DFT results

Cu2ZnGe0.25Sn0.75S4 in I-42m, random alloy | HSE06 | calculated gap bowing: 0.10 eV
PbTe0.257Se0.743 in Fm-3m, random alloy | HSE06 | calculated gap bowing: 0.15 eV